Q: What does isotropic Eliashberg theory in PBEsol give for A15 Nb3Sn (Pm-3n)?
A: The superconducting critical temperature T$_{c}$ from the isotropic Eliashberg equations is 33.7 K.
In the lab, Nb3Sn (Pm-3n) shows a superconducting temperature of 18 K (A-15, resistance).

Q: What does isotropic Eliashberg theory in PBEsol give for ScTe (scandium monotelluride) (P4/nmm, tetragonal)?
A: The superconducting critical temperature T$_{c}$ from the isotropic Eliashberg equations is 0.3 K.

Task: estimate the isotropic Eliashberg theory in PBEsol result for AcRuH3 (Pm-3m).
Answer: superconducting critical temperature T$_{c}$ from the isotropic Eliashberg equations 2.6 K

Q: What does isotropic Eliashberg theory in PBEsol give for Fe$_{4}$Ge$_{4}$ThY (P4/mmm, tetragonal)?
A: The superconducting critical temperature T$_{c}$ from the isotropic Eliashberg equations is 0.0 K.